Calculated properties

Q: What does r²SCAN give for Lu2AgO2 (I4/mmm)?
A: The volume of the unit cell is 168.7 Å³ and the number of atoms in the cell is 10.

Q: What does SevenNet-0 (machine-learned potential) give for Ba3MgO (Pm-3m)?
A: The cell volume V (Z = 1) is 179.9 Å³.

Task: estimate the r²SCAN result for Mg2Cd3ZnO6 (P2/m).
Answer: volume of the unit cell (Z = 1) 142.8 Å³

Q: What does r²SCAN give for BaMo2H8 (Cm)?
A: The unit-cell volume (22 atoms) is 222.9 Å³ and the volume per atom is 10.13 Å³.

Task: estimate the GGA-PBEsol result for Co2Ni2GaSb (P-6m2).
Answer: conventional cell volume (6 atoms) 73.97 Å³

Task: estimate the r2SCAN+rVV10 result for CsCa(OH)3 (P1).
Answer: volume of the unit cell 104.7 Å³ and number of atoms in the cell 8

Task: estimate the GFN1-xTB (tight binding) result for Ti5NbC2 (Pm) (remark: doubtful).
Answer: conventional cell volume (Z = 1) 105.8 Å³

Q: What does r2SCAN+rVV10 give for ZrCl (P-3m1)?
A: The unit-cell volume is 88.48 Å³ and the number of formula units Z is 2.

Q: What does PET-OMAD-S (machine-learned potential) give for AgSn2 (Fm-3m)?
A: The unit-cell volume is 297.0 Å³ and the number of atoms in the cell is 12.

Q: What does GGA-PBEsol give for InAl4P3As2 (I-4m2)?
A: The unit cell volume is 445.9 Å³ and the number of atoms in the cell is 20.

Task: estimate the r²SCAN result for C15 HfZn2 (Fd-3m).
Answer: unit cell volume 386.9 Å³ and number of formula units Z 8

Q: What does r²SCAN give for NaTl4 (Immm)?
A: The volume of the conventional unit cell is 294.0 Å³ and the number of atoms in the cell is 10.

Task: estimate the r2SCAN+D3(BJ) result for WHfSe4 (P1).
Answer: conventional cell volume (6 atoms) 134.1 Å³ and volume per atom 22.35 Å³

Task: estimate the GGA-PBE result for Sr4Pb3 (I-43d) (remark: doubtful).
Answer: unit cell volume 1089 Å³ and number of atoms in the cell 28

Q: What does PET-MAD-S 1.6 (machine-learned potential) give for silver aluminium diselenide (AgAlSe2) (I4/mcm)?
A: The volume of the unit cell (16 atoms) is 348.1 Å³.

Task: estimate the HSE result for Ti4MoWC4 (Pm).
Answer: conventional cell volume 114.3 Å³ and number of atoms in the cell 10

Task: estimate the GGA-PBE result for La6Rh4Co13 (Im-3m).
Answer: unit cell volume (46 atoms) 777.4 Å³ and volume per atom 16.90 Å³

Task: estimate the r²SCAN result for Ba(O2)4 (I41/a).
Answer: unit cell volume (Z = 4) 700.2 Å³ and volume per atom 19.45 Å³

Q: What does EAM (force field) give for Ti2PtAgAl2 (P-6m2)?
A: The unit cell volume (Z = 1) is 102.6 Å³.

Task: estimate the GGA-PBEsol result for Fe3RuAl12 (Amm2).
Answer: unit cell volume 502.8 Å³ and number of formula units Z 2

Q: What does optB86b-vdW give for palladium phosphide sulfide (PdPS) (Pbcn)?
A: The cell volume is 437.0 Å³, the number of atoms in the cell is 24 and the volume per atom is 18.21 Å³.

Task: estimate the GGA-PBE result for double perovskite barium nickel tungstate.
Answer: unit cell volume 538.0 Å³ and number of formula units Z 4

Q: What does GFN1-xTB (tight binding) give for Ga5P4As (Cm)?
A: The unit cell volume is 455.9 Å³ and the number of formula units Z is 2.

Q: What does MACE-MPA-0 (machine-learned potential) give for In2Se5 (I4/m)?
A: The cell volume V is 428.4 Å³ and the number of atoms in the cell is 14.